DFT results

At the r2SCAN+U level, CrLaF7 in P2_1/c shows a conventional cell volume of 541.4 Å³ and a number of atoms in the cell of 36.

At the PET-OMat-S (machine-learned potential) level, Al7Co3Ti6 in Pmm2 shows a unit cell volume (16 atoms) of 235.8 Å³ and a volume per atom of 14.74 Å³.

According to r²SCAN, Al2Si2O7 in C2/c has a volume of the unit cell (Z = 4) of 462.9 Å³ and a volume per atom of 10.52 Å³.

According to PBEsol, TaTiSi4 in Amm2 has a unit-cell volume (Z = 2) of 171.1 Å³ and a volume per atom of 14.25 Å³.

At the PBEsol level, Bi5InBa2 in I4mm shows a cell volume of 516.7 Å³ and a number of atoms in the cell of 16.

At the r²SCAN level, CoZrGe in Pnma shows a unit cell volume (Z = 4) of 184.1 Å³ and a volume per atom of 15.34 Å³.

According to r²SCAN, Be2Sb2O7 in P-1 has a volume of the unit cell of 224.4 Å³ and a number of atoms in the cell of 22.

According to r²SCAN, Al2PtCo2La in Cccm has a unit cell volume (24 atoms) of 389.8 Å³.